monoclinic As3Ga6P2Sb (Cm), [001] axis strained uniaxially by +3% / r2SCAN+D3(BJ) / median ħω of optical transitions: 3.368 eV
ZnIBr (Ima2) / r2SCAN+rVV10 / theoretical VBM–CBM gap: 3.8 eV
monoclinic Mn2NiRhSe8 (C2/m) / HSE06 hybrid DFT (remark: not the ground state) / theoretical VBM–CBM gap: 0.0 eV
cubic AlBeFeNb (F-43m) / r2SCAN meta-GGA / ρ_calc: 6.17 g/cm^3 / ΔE vs. competing phases: 106 meV per atom / cohesive energy per atom: 4.83 eV per atom
tetragonal CoLaSb2 (I4/mmm) / r2SCAN meta-GGA / unsigned on-site spin magnetic moment (Co, w/ SOC): 1.45 μB
tetragonal AlTaW2 (P4_2/mmc) / GGA-PBEsol (remark: doubtful) / mean density of states in a window of roughly ±0.2 eV centred on EF: 0.406 states/eV per atom
CoTe (P63/mmc) / PET-OMat-S (machine-learned potential) / atomic volume: 17 A^3/atom
triclinic AlCCl4CuO (P-1) / r2SCAN+rVV10 / effective electron mass at 19° to the a* axis: 14 m_e / electron effective mass along an axis tilted 5 degrees from [01−1]: 18 m_e / electron effective mass along an axis tilted 20 degrees from [111]: 24 m_e
monoclinic CsSiTe3 (Cc) / r2SCAN+rVV10 / CBM effective mass: 1.10 m_e
cubic CuPt6Sb (Fm-3m) / GGA-PBEsol / lowest optical phonon frequency at Γ (imaginary shown as negative): 27.83 cm-1
orthorhombic Ca3Ge2Sr (Pmc2_1) / r2SCAN meta-GGA / elastic stiffness constant C11: 71.9 GPa / elastic stiffness constant C12: 30.2 GPa / elastic stiffness constant C13: 19.2 GPa / elastic stiffness constant C22: 65.8 GPa / elastic stiffness constant C23: 20.6 GPa / elastic stiffness constant C33: 60.5 GPa
tetragonal F8Pb2U (I4/mmm) / r2SCAN+U / opposite-spin valence band edge below the VBM: 2.13 eV / E_CBM(opposite spin) − E_CBM: 1.12 eV
non-crystalline 65TiO2·35ZrO2 / r2SCAN+rVV10 (remark: a learned potential made the glass; this method failed its lab check; its conductivities tend to be low) / Allen–Feldman thermal conductivity κAF at T = 600 K: 1.35 W m⁻¹ K⁻¹
monoclinic AsLa4S2Se (P2/m) / r2SCAN+rVV10 / elastic stiffness constant C44: 65.6 GPa / elastic stiffness constant C55: 65.8 GPa / elastic stiffness constant C66: 46.0 GPa / elastic stiffness constant C15: -27.8 GPa / elastic stiffness constant C25: 27.2 GPa / elastic stiffness constant C35: -0.1 GPa
orthorhombic DyGaPt (Pnma) / r2SCAN meta-GGA / bulk modulus K: 125 GPa
rhombohedral Ni3RhS6 (R3) / r2SCAN with spin–orbit coupling / Rh orbital magnetic moment (spin quantization axis along c): 0.000 μB / m_orb(Rh) for M ∥ a: 0.004 μB
Pd(NH3)4Cl2·4NH3 (P21/c) / r2SCAN+rVV10 / 4d-projected electron count per Pd site in the occupied bands: 8.7 / barycentre of the filled part of the Pd 4d band referenced to the valence band edge Ev: -1.00 eV / 2p-projected electron count per N site in the occupied bands: 4.3 / barycentre of the filled part of the N 2p band referenced to the valence band edge Ev: -4.85 eV / 1s-projected electron count per H site in the occupied bands: 0.5 / barycentre of the filled part of the H 1s band referenced to the valence band edge Ev: -6.27 eV
tetragonal Ca2MgNSb (P4/mmm), electrons as charge carriers / r2SCAN with spin–orbit coupling (remark: The undoped crystal's own electrons and holes change the coefficient by 10 μV/K or more up to 10¹⁹ per cm³ at 300 K, up to 10¹⁹ at 600 K and up to 10²⁰ at 900 K, and the second set's often at heavier doping and lower temperature too. Those values, of which some even have their sign reversed, hang on the gap, and on giving electrons and holes the same relaxation time. r2SCAN usually makes a gap too narrow. HSE06 gives these bands a gap of 0.05 eV) / Seebeck coefficient α for a doping density of 1e+18/cm³ at 900 K: 18 uV/K / Seebeck coefficient α for a doping density of 1e+19/cm³ at 900 K: -12 uV/K / Seebeck coefficient α for a doping density of 1e+20/cm³ at 900 K: -106 uV/K
BaSb2O6 (Fddd) / r2SCAN meta-GGA / 5p-projected electron count per Ba site in the occupied bands: 5.9 / barycentre of the filled part of the Ba 5p band referenced to the valence band edge Ev: -9.55 eV / 5s-projected electron count per Sb site in the occupied bands: 0.7 / barycentre of the filled part of the Sb 5s band referenced to the valence band edge Ev: -7.50 eV / 5p-projected electron count per Sb site in the occupied bands: 1.1 / barycentre of the filled part of the Sb 5p band referenced to the valence band edge Ev: -4.00 eV
La2CF2 (P-3m1), (01-12) surface, ending in LaF over C / r2SCAN meta-GGA / azimuthally averaged tensile surface stress: 1.0 N/m
tetragonal Hf5Si4V (P4/m) / r2SCAN meta-GGA / modulus of elasticity in shear: 110 GPa / Young's modulus (Y): 265 GPa
orthorhombic lithium dihydrogen phosphite (LiH2PO3) (Pna2_1) / r2SCAN meta-GGA / energy above hull (E_hull): 2 meV per atom / cohesive energy per atom: 4.36 eV per atom / ρ_calc: 2.03 g/cm^3 [measured: density 2.02 g/cm³ (single crystal)]
hexagonal AlOTi2 (P6_3/mmc) / r2SCAN meta-GGA / magnetic moment per atom: 0.0 μB per atom
orthorhombic AlCu2Ga4InLa2 (Pmm2), same cell size and shape as La2Au2AlInGa4 / HISS+SOC / theoretical VBM–CBM gap: 0.0 eV
InGaZnO4 (P2/m), Li on Zn's site next to a vacancy of O, an ordered alloy / r2SCAN meta-GGA / Eb (> 0 is attractive) for Li_Zn (q = -1) + Va_O (q = +2) → (Li_Zn–Va_O) (q = +1): 0.89 eV / Eb (> 0 is attractive) for Li_Zn (q = -1) + Va_O (q = 0) → (Li_Zn–Va_O) (q = -1): 0.06 eV
monoclinic IrNi2Se6 (C2/m) / r2SCAN+rVV10 / ε1 at 633 nm: -6.2 / Im(ε) at 633 nm: 19
Ga3ZrCl7 (Cm) / r2SCAN+rVV10 / CBM effective mass: 3.90 m_e
monoclinic PbS2Sn (Cm) / vdW-DF3-opt2 / exfoliation energy per unit area: 31.8 meV Å⁻²
monoclinic Al4CuInSe8 (C2) / r2SCAN meta-GGA / dNN(Al–Se): 2.36 angstrom / dNN(Cu–Se): 2.44 angstrom / dNN(In–Se): 2.60 angstrom
β-Si3N4 (P63/m), interstitial H next to interstitial O / PBE0 (remark: the host may rearrange around H_i–O_i(-1); the host may rearrange around O_i(-2)) / Eb (> 0 is attractive) for H_i (q = +1) + O_i (q = -2) → (H_i–O_i) (q = -1): 2.92 eV
tetragonal AlCs2F8Ga (I4/mmm) / r2SCAN+D4 / atomic volume: 15 A^3/atom
rhombohedral AgRh2Sn4 (R-3m) / r2SCAN+D3(BJ) / formation energy from the elements: -0.3 eV per atom